First-principles data

Within r2SCAN+rVV10, C8H9ClO2 (space group Pnma) is found to have a main component V_zz of the EFG tensor at O of 17.4 ×10²¹ V/m², an asymmetry parameter of the electric field gradient at O of 0.67, an O quadrupolar coupling constant C_Q (absolute value) of 10.8 MHz, a frequency of the uppermost O NQR line of 3.02 MHz, a main component V_zz of the EFG tensor at Cl of 34.5 ×10²¹ V/m² and an asymmetry parameter of the electric field gradient at Cl of 0.09.